[r²SCAN+U] ZnNiMnO(PO4)2 [Pnma]: cell volume = 635.0 Å³, number of formula units Z = 4
[DFT (PBEsol)] NaCl-type aluminum arsenide: cell volume (Z = 4) = 144.5 Å³
[r2SCAN meta-GGA] intermetallic Ba2Ga3Al6 [P-62m]: volume of the conventional unit cell = 247.2 Å³, number of formula units Z = 1
[r2SCAN meta-GGA] AgAsSe [Pnma]: cell volume (Z = 4) = 307.5 Å³
[PET-MAD-S 1.6 (machine-learned potential)] zincblende SiGe [F-43m]: conventional cell volume = 171.3 Å³, number of formula units Z = 4
[HSE06 hybrid DFT] Mg2CuScS4 [I-42m]: cell volume V (16 atoms) = 352.2 Å³
[PET-OMAD-S (machine-learned potential)] CuAu-ordered Ga2SbAs [P-4m2]: unit-cell volume = 102.1 Å³, number of formula units Z = 1, volume per atom = 25.53 Å³
[r²SCAN+rVV10] SrSmSbS4 [Pnma]: conventional cell volume = 674.2 Å³, number of formula units Z = 4
[DFT (PBEsol)] intermetallic RuPt [P4/mmm]: unit cell volume = 28.24 Å³, number of formula units Z = 1
[r2SCAN meta-GGA] Tb2CuGe4O12 [P-1]: conventional cell volume = 252.3 Å³, number of formula units Z = 1
[r2SCAN meta-GGA] PbCl2·2H2O [Cm]: cell volume V = 302.9 Å³, number of formula units Z = 2
[MACE-MPA-0 (machine-learned potential)] Hf4AsGeN2 [P-6m2]: volume of the unit cell (8 atoms) = 122.7 Å³